First-principles data

USbBi [P4/nmm] was studied in DFT (PBEsol), where its average volume per atom equals 27.2 A^3/atom.

Within the Boltzmann equation for a metal (r2SCAN, scaled by Ziman's formula, with PBEsol's spin-orbit correction), ordered TaW0.5Mo1.5 [P4mm] (spin-orbit: if heavy) is found to have a ρ_ph(77 K) from Ziman's formula (r2SCAN, with any SOC correction) of 0.57 uOhm cm.

Pt3Sn2Bi [Cmcm] was studied in r2SCAN meta-GGA, where its Sn-site V_zz equals 5.61 ×10²¹ V/m², its EFG asymmetry (Sn) equals 0.20, its Bi-site V_zz equals -6.07 ×10²¹ V/m², its magnitude of the Bi quadrupole coupling constant equals 61.9 MHz and its highest pure quadrupole resonance frequency of bismuth equals 10.3 MHz.

Zn5Au12Sr2 [R-3m] was studied in r2SCAN meta-GGA, where its density of states at the Fermi level with spin-orbit coupling equals 0.35 per eV per atom.

Within HSE06 hybrid DFT, Cu2InSeS2 [Cc] is found to have a computed VBM–CBM gap of 0.00 eV.

Within r2SCAN meta-GGA, AlIrHfMg [F-43m] is found to have an E above hull of 56 meV per atom, an E_coh per atom of 5.40 eV atom⁻¹, a D_calc of 10.76 g/cm³ and a formation energy with SOC of -0.710 eV atom⁻¹.

Interstitial N in Ca4TiN4 [P-1] (in the growth that favours it most) was studied in r2SCAN with HSE06 band edges, where its formation energy at the VBM for charge state -3 equals 8.41 eV.

Within r2SCAN meta-GGA, PdLa2O2 [I4/mmm] is found to have a ΔE_f of -2.66 eV atom⁻¹.